Calculated properties

According to r²SCAN, Ge$_3$Si in P$\bar{4}$m2 has a net magnetic moment of 0.00 μB/formula unit.